Simulation summary

Formula, Space group, Functional, Result
Au3Cd, Pm-3m, r²SCAN, convex hull distance ΔE_hull 0.0 meV/atom; cohesive energy 2.99 eV/atom; DOS at EF 0.29 per eV per atom; bare Sommerfeld coefficient 2.72 mJ/(mol K²); crystal density 16.2 g cm⁻³; E_form (SOC) -0.150 eV/atom
Pd5Au6Zn, Immm, r²SCAN, convex hull distance ΔE_hull 29 meV/atom; cohesive energy 3.72 eV/atom; DOS at EF 0.31 per eV per atom; bare Sommerfeld coefficient 8.6 mJ/(mol K²); crystal density 15.32 g cm⁻³; E_form (SOC) -0.186 eV/atom
La4Pd5Cu2, P2/m, r²SCAN, convex hull distance ΔE_hull 20 meV/atom; cohesive energy 4.70 eV/atom; DOS at EF 0.50 per eV per atom; bare Sommerfeld coefficient 13.0 mJ/(mol K²); crystal density 8.27 g cm⁻³
Ti5TaRu4, P4/mmm, r²SCAN, convex hull distance ΔE_hull 16 meV/atom; cohesive energy 6.32 eV/atom; DOS at EF 0.48 per eV per atom; bare Sommerfeld coefficient 11.4 mJ/(mol K²); crystal density 9.13 g cm⁻³; E_form (SOC) -0.667 eV/atom
Ba2Zn6Ge3, P-62m, r²SCAN, convex hull distance ΔE_hull 39 meV/atom; cohesive energy 2.59 eV/atom; DOS at EF 0.23 per eV per atom; bare Sommerfeld coefficient 5.9 mJ/(mol K²); crystal density 6.22 g cm⁻³
Co3Cu4Ni, Pm, PBEsol+DMFT, γ 128.88 mJ/(mol K²)
NaSr3TaO6, R-3c, r²SCAN, Cv(50 K) 44 J/(mol K); Cv(100 K) 114 J/(mol K); Cv(200 K) 194 J/(mol K); Cv(298 K) 229 J/(mol K); Cv(600 K) 261 J/(mol K); Cv(1000 K) 270 J/(mol K)
YCuSnSe3, P21/m, r²SCAN, Cv(50 K) 66.0 J/(mol K); Cv(100 K) 114.6 J/(mol K); Cv(200 K) 139.2 J/(mol K); Cv(298 K) 144.6 J/(mol K); Cv(600 K) 148.2 J/(mol K); Cv(1000 K) 149.4 J/(mol K)